Calculated properties

Q: What does PBEsol+DMFT give for TaMoWAl in I4/mmm, #139?
A: The electronic specific-heat coefficient γ is 10.288 mJ/(mol K²).

Task: estimate the PBEsol+DMFT result for Ti2Ta2C3 in C2/m.
Answer: electronic specific-heat coefficient γ 4.480 mJ/(mol K²)

Task: estimate the PBEsol+DMFT result for Be$_2$FeRuSi$_2$ in Amm2, #38.
Answer: electronic specific-heat coefficient γ 0.654 mJ/(mol K²)

Task: estimate the PBEsol+DMFT result for MgTiIrPt in I-4m2, #119.
Answer: electronic specific-heat coefficient γ 2.852 mJ/(mol K²)

Task: estimate the PBEsol+DMFT result for W$_2$NiAl$_3$ in R-3m, #166 (-4.5% strain applied along the [0001] axis).
Answer: electronic specific-heat coefficient γ 5.790 mJ/(mol K²)

Task: estimate the PBEsol+DMFT result for MnGa$_2$ in P4/mmm, #123.
Answer: electronic specific-heat coefficient γ 30.75 mJ/(mol K²)

Q: What does PBEsol+DMFT give for HfTiWPd in P4mm, #99?
A: The electronic specific-heat coefficient γ is 6.764 mJ/(mol K²).

Q: What does PBEsol+DMFT give for MnRuAs$_4$ in P2/m, #10?
A: The electronic specific-heat coefficient γ is 33.192 mJ/(mol K²).

Q: What does PBEsol+DMFT give for AgCo$_4$Ni$_3$ in P3m1, #156 (-0.75% equibiaxial strain in (0001))?
A: The electronic specific-heat coefficient γ is 89.28 mJ/(mol K²).

Task: estimate the PBEsol+DMFT result for CaCoRuGe$_2$ in I-4m2, #119.
Answer: electronic specific-heat coefficient γ 8.305 mJ/(mol K²)

Task: estimate the PBEsol+DMFT result for CoCu$_2$Al$_3$ in P3m1, #156.
Answer: electronic specific-heat coefficient γ 10.440 mJ/(mol K²)

Q: What does PBEsol+DMFT give for HfTiTe4 in I-4m2?
A: The electronic specific-heat coefficient γ is 5.418 mJ/(mol K²).

Q: What does PBEsol+DMFT give for VIrAl$_2$ in P4/mmm, #123?
A: The electronic specific-heat coefficient γ is 11.448 mJ/(mol K²).

Task: estimate the PBEsol+DMFT result for LaNiGa$_3$ in I-4m2, #119.
Answer: electronic specific-heat coefficient γ 6.430 mJ/(mol K²)

Task: estimate the PBEsol+DMFT result for Ti4CoNi3 in Fmm2 (on the lattice of Mn4CoNi3).
Answer: electronic specific-heat coefficient γ 20.336 mJ/(mol K²)

Task: estimate the PBEsol+DMFT result for CaRh$_2$O$_6$ in P-31m, #162.
Answer: electronic specific-heat coefficient γ 33.579 mJ/(mol K²)

Q: What does PBEsol+DMFT give for the (11-20) surface of Ru$_2$CoNi in P-6m2, #187 (6.5 Å thick film)?
A: The electronic specific-heat coefficient γ is 38.256 mJ/(mol K²).

Q: What does PBEsol+DMFT give for TaMo$_2$ in Fd-3m, #227?
A: The electronic specific-heat coefficient γ is 8.985 mJ/(mol K²).

Q: What does PBEsol+DMFT give for LaMoGeN in P4/nmm, #129?
A: The electronic specific-heat coefficient γ is 4.660 mJ/(mol K²).

Task: estimate the PBEsol+DMFT result for ordered Zr$_{0.6}$Ti$_{0.4}$O in C2/m, #12.
Answer: electronic specific-heat coefficient γ 1.574 mJ/(mol K²)

Q: What does PBEsol+DMFT give for Ir$_2$NiO$_6$ in P4$_2$/mnm, #136?
A: The electronic specific-heat coefficient γ is 21.681 mJ/(mol K²).

Q: What does PBEsol+DMFT give for Ru$_2$Ir$_9$Co in P4/mmm, #123 (-2.4% equibiaxial strain in (001))?
A: The electronic specific-heat coefficient γ is 27.32 mJ/(mol K²).

Q: What does PBEsol+DMFT give for γ-titanium monoaluminide (TiAl) in P4/mmm, #123?
A: The electronic specific-heat coefficient γ is 8.554 mJ/(mol K²).

Task: estimate the PBEsol+DMFT result for SmNiSi in I4$_1$md, #109.
Answer: electronic specific-heat coefficient γ 5.991 mJ/(mol K²)

Task: estimate the PBEsol+DMFT result for γ′-Ni3Al in Pm-3m.
Answer: electronic specific-heat coefficient γ 21.272 mJ/(mol K²)
Experiment gives it a Sommerfeld coefficient of 35.732 mJ/(mol K²).

Q: What does PBEsol+DMFT give for Co3Ni5 in Pmm2?
A: The electronic specific-heat coefficient γ is 147.28 mJ/(mol K²).

Task: estimate the PBEsol+DMFT result for Co2Pt2Ni3 in C2/m.
Answer: electronic specific-heat coefficient γ 138.18 mJ/(mol K²)

Q: What does PBEsol+DMFT give for MnIr3 in P-6m2?
A: The electronic specific-heat coefficient γ is 9.880 mJ/(mol K²).

Q: What does PBEsol+DMFT give for CoAgAl$_5$ in R3m, #160 (in the unit cell of CoCuAl$_5$)?
A: The electronic specific-heat coefficient γ is 12.607 mJ/(mol K²).

Task: estimate the PBEsol+DMFT result for the (11-20) surface of Co$_2$PdNi$_4$ in R3m, #160 (3.8 Å thick film).
Answer: electronic specific-heat coefficient γ 272.86 mJ/(mol K²)

Q: What does PBEsol+DMFT give for B2 TiCo ([001]–[110] shear strain: +4.5%)?
A: The electronic specific-heat coefficient γ is 10.700 mJ/(mol K²).

Q: What does PBEsol+DMFT give for Ni3Sn-type MoRh$_3$?
A: The electronic specific-heat coefficient γ is 9.268 mJ/(mol K²).